Simulation summary

Within r2SCAN+rVV10, RbCaPuCl$_6$ (No. 163) is found to have a magnetic moment per atom of 0.56 μB/atom. TlFeF$_6$ (No. 163) was studied in r2SCAN+U, where its energy separation to the next valence band of the same spin equals 0.01 eV. Within DFT (r2SCAN), KNa$_2$OsO$_5$ (No. 71) is found to have a mean atomic volume of 13.5 Å³/atom. Within DFT (r2SCAN), a random alloy of NbSbO5 (C2/c) is found to have a mixing energy of -13.1 meV atom⁻¹, a mixing enthalpy interaction parameter of -0.184 eV per shared site, a density of 5.93 g/cm³ and a departure of the cell volume from Vegard's law (positive if larger) of -0.1 %.